Calculated properties

Sc6Rh5Ag (Immm) / r2SCAN meta-GGA / electronic density of states at the Fermi level N(E_F): 0.50 per eV per atom
La3Rh8Pd (R-3m) / r2SCAN meta-GGA / electronic density of states at the Fermi level N(E_F): 0.86 per eV per atom
Y2ZnSi (P21/m) / r2SCAN meta-GGA / electronic density of states at the Fermi level N(E_F): 0.62 per eV per atom
Sr3IrIn3Ge2 (P-62m) / r2SCAN meta-GGA / electronic density of states at the Fermi level N(E_F): 0.70 per eV per atom
ScHfIrZn (F-43m) / r2SCAN meta-GGA / electronic density of states at the Fermi level N(E_F): 0.39 per eV per atom
ZnMn4S8 (F-43m) / r2SCAN meta-GGA / electronic density of states at the Fermi level N(E_F): 0.33 per eV per atom
Pd5Au2Ga (I4/mmm) / r2SCAN meta-GGA / electronic density of states at the Fermi level N(E_F): 0.75 per eV per atom
La2MgAu4Sn (P-3m1) / r2SCAN meta-GGA / electronic density of states at the Fermi level N(E_F): 0.83 per eV per atom
HfTaC2 (P4/mmm) / r2SCAN meta-GGA / electronic density of states at the Fermi level N(E_F): 0.26 per eV per atom
Y3IrGa5 (P-62m) / r2SCAN meta-GGA / electronic density of states at the Fermi level N(E_F): 0.29 per eV per atom
Y6PSe3S2 (C2/m) / r2SCAN meta-GGA / electronic density of states at the Fermi level N(E_F): 0.37 per eV per atom
Ba4Al3Ge5 (P-6m2) / r2SCAN meta-GGA / electronic density of states at the Fermi level N(E_F): 0.41 per eV per atom
MgTiAl2 (P4/mmm) / r2SCAN meta-GGA / electronic density of states at the Fermi level N(E_F): 0.26 per eV per atom
Pd2Cu (I4/mmm) / r2SCAN meta-GGA / electronic density of states at the Fermi level N(E_F): 0.96 per eV per atom
RhPtCu (P3m1) / r2SCAN meta-GGA / electronic density of states at the Fermi level N(E_F): 0.92 per eV per atom
Nb2P (Pmma) / r2SCAN meta-GGA / electronic density of states at the Fermi level N(E_F): 0.41 per eV per atom